Calculated properties

r2SCAN+U+rVV10 predicts that TiGe₂F₈ [C2/m, No. 12] has an electron effective mass of 16.00 electron masses.
r2SCAN with HSE06 band edges predicts that interstitial N in anatase TiO2 [I41/amd] has a zero phonon line (hole capture at charge -1) of 2.01 eV, a relaxation energy (hole capture at charge -1) of 1.11 eV, a mean phonon energy (hole capture at charge -1) of 57 meV, a lower bound on the Huang Rhys factor (hole capture at charge -1) of 19.7, a classical barrier to nonradiative capture (hole capture at charge -1) of 0.18 eV and an emission peak if radiative (hole capture at charge -1) of 0.89 eV.
r2SCAN+rVV10 predicts that the cerium antimonide Ce₂Sb [I4/mmm, No. 139] has a unscreened plasma energy of free electrons of 2.45 eV, a least unscreened plasma energy over polarisations of 1.17 eV, a lowest plasmon of 13.09 eV, a sunlight absorbed by an opaque piece of 51 %, a daylight through a 10 nm film of 35 % and a width of hyperbolic range of 0.00 eV.
r2SCAN meta-GGA predicts that Ag₈SeCl₆ [R3̄, No. 148] has a calculated band gap of 0.69 eV.
HSE06 hybrid DFT predicts that FrMgSb [P63/mmc] has a calculated least direct gap of 1.05 eV and a calculated band gap with spin-orbit coupling of 0.84 eV.
r2SCAN+rVV10 gives C₁₀H₁₆N₆NiO₆ [P2₁/c, No. 14] an other spins edge below the valence band top of 0.88 eV and an other spins edge above the conduction band bottom of 0.07 eV.
r2SCAN meta-GGA predicts that V₆ReOs intermetallic [P4/mmm, No. 123] has an absorption of a small sphere in water (400 to 700 nm) of 9.9 μm²/μm³ and an absorption of a small sphere in water (700 to 1350 nm) of 4.2 μm²/μm³.
r2SCAN+rVV10 predicts that a neutral vacancy on the S sublattice (V_S) in calcium zirconium sulfide [R3̄, No. 148] has a change of the net moment by a vacancy of 0.00 μB.
r2SCAN+D3(BJ) predicts that Ba₂Cd₂O₂SeTe [P3m1, No. 156] has a volume of 26.4 Å³ per atom.
r2SCAN meta-GGA gives LaAgAu4Ga2 [R-3m] (remark: metallic, and in good metals electrons carry most of the heat) a bulk over shear modulus of 4.03, a longitudinal sound speed of 3.24 km/s, a transverse sound speed of 1.40 km/s, a mean sound speed of 1.58 km/s, a Debye temperature of 173 K and a minimum lattice thermal conductivity of 0.45 W/(m K).
r2SCAN meta-GGA gives Ru4CuAl5 [P-6m2] a phonon-limited resistivity at 300 K of 9.5 μΩ cm.
r2SCAN+DMFT at 600 K with no U on the anions, paramagnetic, from the conductivity under 0.5 eV predicts that the lithium nickel oxide LiNi₆O₇ [R3̄, No. 148] (double counting: following, bands: r2scan, kelvin: 600, wavelength: 5000) has a plasma energy of the conductivity under 0.5 eV by DMFT of 2.12 eV.
r2SCAN meta-GGA gives the cesium bismuth protactinium oxide Cs₂BiPaO₆ [Fm3̄m, No. 225] an electrons per atom (filled shells, Pa 6d) of 1.7, a band centre from the valence band top (filled shells, Pa 6d) of -2.77 eV, an electrons per atom (filled shells, Pa 5f) of 1.5, a band centre from the valence band top (filled shells, Pa 5f) of -1.48 eV, an electrons per atom (filled shells, O 2p) of 4.8 and a band centre from the valence band top (filled shells, O 2p) of -1.46 eV.
r2SCAN meta-GGA gives the strontium palladium germanide SrPdGe₃ [I4mm, No. 107] an absorption of a small sphere in water (400 to 700 nm) of 14 μm²/μm³ and an absorption of a small sphere in water (700 to 1350 nm) of 6.0 μm²/μm³.
PET-MAD-S 1.6 (machine-learned potential) predicts that Ga₂AlBP₄ [P3m1, No. 156] has a volume of 18.1 Å³ per atom.
r2SCAN meta-GGA predicts that Ti₂MnRh₉ intermetallic [P4/mmm, No. 123] (remark: metallic, and in good metals electrons carry most of the heat) has a bulk over shear modulus of 1.84, a longitudinal sound speed of 6.20 km/s, a transverse sound speed of 3.48 km/s, a mean sound speed of 3.87 km/s, a Debye temperature of 480 K and a minimum lattice thermal conductivity of 1.3 W/(m K).
WC gives Zn2As2O7 [C2/c] a calculated band gap of 2.11 eV.
r2SCAN+rVV10 gives the sodium strontium silver antimonide Na₂SrAg₂Sb₂ [R3̄m, No. 166] an energy above hull of 13 meV/atom, a cohesive energy of 2.90 eV/atom, a density of 5.39 g/cm³ and a formation energy with spin-orbit coupling of -0.599 eV/atom.
r2SCAN+rVV10 predicts that Cu2HgSnTe2Se2 [C2] has a formation energy of -0.23 eV per atom.
r2SCAN+U gives Ba3Fe2PtO9 [P63mc] (at 600 K) a lattice thermal conductivity of 1.4 W/(m K), an isotopically pure lattice thermal conductivity of 1.4 W/(m K), a lattice thermal conductivity in 100 nm grains of 1.3 W/(m K), a lattice thermal diffusivity of 0.47 mm²/s, an isochoric heat capacity of 2.98 MJ/(m³ K) and a heat capacity weighted anharmonic linewidth percent of frequency of 7.5.
rVV10 gives Ni₅SbTe₂ [I4/mmm, No. 139] (P = 4 GPa) a lowest optical phonon at the zone centre (negative if imaginary) of 70.35 cm⁻¹.
r2SCAN+rVV10 gives La₂In₃Bi₃ intermetallic [Pmmm, No. 47] a states at the Fermi level of 0.45 per eV per atom.
r2SCAN+U gives ZnFeSi2O6 [C2/c] (at 300 K) a median speed (heat carriers along the best direction) of 2.7 km/s and a median lifetime (heat carriers along the best direction) of 7.6 ps.
r2SCAN meta-GGA gives Ba3MgIn [Cmcm] a states at the Fermi level per eV per atom of its element (Ba 5d) of 0.62, a states at the Fermi level per eV per atom of its element (In 5s) of 0.020 and a states at the Fermi level per eV per atom of its element (In 5p) of 0.73.
r2SCAN+rVV10 with HSE06 band edges predicts that Zn vacancy in Zn4TeSe3 [P-43m] (remark: further charges may be stable) has a transition level above valence band (-1/-2) of 0.93 eV and a transition level below conduction band (-1/-2) of 1.20 eV.
the study of a defect (r2SCAN, against HSE06's band edges) predicts that O substituting for S (O_S) in zinc beryllium sulfide Zn₃BeS₄ [R3m, No. 160] has a defect's formation energy in mid-gap, under the growth that favours it of 2.06 eV.
r2SCAN + SOC gives n-type carriers in aluminum telluride Al₂Te₅ [C2/m, No. 12] (remark: The undoped crystal's own electrons and holes change the coefficient by 10 μV/K or more up to 10¹⁸ per cm³ at 900 K, and the second set's often at heavier doping and lower temperature too. Those values hang on the gap, and on giving electrons and holes the same relaxation time. r2SCAN usually makes a gap too narrow. HSE06 gives these bands a gap of 1.38 eV) a Seebeck coefficient at 300 K (doping 1e+18 per cm³) of -440 μV/K, a Seebeck coefficient at 300 K (doping 1e+19 per cm³) of -247 μV/K, a Seebeck coefficient at 300 K (doping 1e+20 per cm³) of -94 μV/K and a Seebeck coefficient at 300 K (doping 1e+21 per cm³) of -44 μV/K.
r2SCAN meta-GGA predicts that YBi₂O₄I [P4/mmm, No. 123] (absolute temperature 300 K) has a frequency below which heat is carried (50%) of 71 cm-1 and a frequency below which heat is carried (90%) of 270 cm-1.
r2SCAN+U predicts that monoclinic UMo₅O₁₆ has a shear modulus of 62.4 GPa, a Young's modulus of 160 GPa, a Poisson ratio of 0.29, a density of 5.51 g/cm³, a hydrostatic bulk modulus of 121 GPa and a universal anisotropy index of 0.70.
r2SCAN+rVV10 gives the tetragonal zinc phosphide (001)/tetragonal lanthanum oxytelluride (102) interface, lattice match 2 a work of separation of 0.660 J/m², a shortest distance across of 1.98 Å and an interface dipole of 2.05 eV.
HSE06 hybrid DFT predicts that Ge substituting for Sb (Ge_Sb) in barium antimonide Ba₅Sb₄ [Cmce, No. 64] (8f site, fractional coordinates 0, 0.11, 0.61) (remark: further charges may be stable) has a transition level above valence band (0/-1) of 0.14 eV and a transition level below conduction band (0/-1) of 0.58 eV.
r2SCAN meta-GGA predicts that SrCa₂Mg intermetallic [P4mm, No. 99] has a plasma frequency of 4.10 eV, a rms Fermi velocity of 5.15 ×10⁵ m/s, a resistivity times mean free path of 16.3 ×10⁻¹⁶ Ω m², a lowest plasma frequency of 4.05 eV, a highest plasma frequency of 4.20 eV and a resistivity times mean free path along best axis of 15.2 ×10⁻¹⁶ Ω m².